DFT (PBEsol) run on Nb6AlSi2C3 (space group Cmcm) finished: unit-cell volume (48 atoms) = 662.0 Å³
rSCAN run on CdNaO2 (space group P4/mmm) finished: cell volume = 48.28 Å³, number of formula units Z = 1
SevenNet-l3i5 (machine-learned potential) run on Cr3Ru (space group Immm) finished: conventional cell volume = 98.94 Å³, number of atoms in the cell = 8
DFT (PBE) run on Sr2NiMoO6 (space group I4/m) (remark: not the ground state) finished: cell volume V (Z = 2) = 247.9 Å³
PET-MAD-S 1.6 (machine-learned potential) run on Pt2GeBi (space group Pbcm) finished: unit-cell volume (Z = 4) = 320.6 Å³, volume per atom = 20.04 Å³
HSE06 hybrid DFT run on Nb2Mn (space group I4/mcm) finished: unit-cell volume (12 atoms) = 204.9 Å³
SevenNet-0+D3(BJ) (machine-learned potential) run on Ga8TeSe4S3 (space group P3m1) finished: cell volume = 384.2 Å³, number of formula units Z = 1
DFT (PBE) run on CdPb3Se4 (space group Pm-3m) finished: unit cell volume (Z = 1) = 228.6 Å³
r²SCAN+SOC run on Cs2Pb2Cl5Br (space group Amm2) finished: unit cell volume = 730.3 Å³, number of atoms in the cell = 20
HSE06 hybrid DFT run on Li3NbS4 (space group P-43m) finished: unit-cell volume (8 atoms) = 225.0 Å³
PET-MAD-S 1.6 (machine-learned potential) run on scheelite-type SrMoO4 (space group I41/a) finished: unit cell volume (Z = 4) = 350.4 Å³
DFT-LDA run on Y3AgZn2 (space group P4/mmm) finished: unit cell volume (Z = 1) = 127.5 Å³